Computed values

crystal  symmetry  method  result
Mg2Ni9O13  C2/m  PBE+U  volume of the unit cell 456.5 Å³; number of formula units Z 2; volume per atom 9.510 Å³
SbB3N4  P-4m2  mBEEF  unit cell volume (8 atoms) 65.26 Å³
Na2LiZr3Rh3Sn3  Imm2  r2SCAN meta-GGA  conventional cell volume (24 atoms) 422.9 Å³
AgK3Cl4  Pm-3m  PBE+D4  unit-cell volume (Z = 1) 228.9 Å³
cubic GaV4S8  -  PET-OMAD-S (machine-learned potential)  unit cell volume (Z = 4) 860.9 Å³
TiO  P-6m2  MACE-MPA-0 (machine-learned potential)  unit-cell volume (2 atoms) 19.27 Å³
TiHfSe4  Pc  DFT-LDA  volume of the conventional unit cell 248.6 Å³; number of formula units Z 2; volume per atom 20.72 Å³
Ag2CuLu3O6  C2/m  HSE06 hybrid DFT  volume of the conventional unit cell 370.8 Å³; number of formula units Z 2
SnIn2Au  P-6m2  vdW-DF-cx  cell volume (4 atoms) 95.71 Å³
Cr2AlTl2Te6  C2/m  r²SCAN+rVV10  volume of the conventional unit cell (22 atoms) 651.9 Å³
Ta2Se3  P21/m  r2SCAN meta-GGA  cell volume V 203.9 Å³; number of atoms in the cell 10
Mg2HfPb  P4/mmm  PET-OMAD-S (machine-learned potential)  unit cell volume (Z = 1) 85.97 Å³